Na2MgBr4 (space group Pbam) by r²SCAN+rVV10 -> cell volume 365.4 Å³, number of atoms in the cell 14
Ta₂NbW₂Mo₄ (space group C2/m) by PET-OMAD-S (machine-learned potential) -> volume of the conventional unit cell (18 atoms) 289.7 Å³
CdHg₂Te₃ (space group Cmc2₁) by PET-MAD-S 1.6+D3(BJ) (machine-learned potential) -> conventional cell volume (24 atoms) 834.8 Å³
CeBiOS₂ (space group R-3m) by r²SCAN+rVV10 -> unit cell volume (hexagonal axes, Z = 6) 675.9 Å³
YTaO₄ (yttrium tantalate) (space group P2₁/c) by PBE -> cell volume 305.9 Å³, number of atoms in the cell 24
LiIn (space group Fd-3m) by RPBE -> cell volume V 338.5 Å³, number of formula units Z 8
wurtzite beryllium oxide by r²SCAN+rVV10 -> volume of the unit cell 27.40 Å³, number of atoms in the cell 4, volume per atom 6.850 Å³
YIn₄N₅ (space group I-4m2) by HSE06 -> volume of the conventional unit cell (Z = 2) 319.6 Å³, volume per atom 15.98 Å³